Simulation summary

Compound	Symmetry	Functional	Result
Rb2CuCl4·2H2O	P42/mnm	r2SCAN+U	spontaneous magnetization 0.050 T
Mo₂Fe₃Co	P6₃/mmc, No. 194	r²SCAN	spontaneous magnetization 1.48 T; spin polarization ratio at the Fermi level -24 %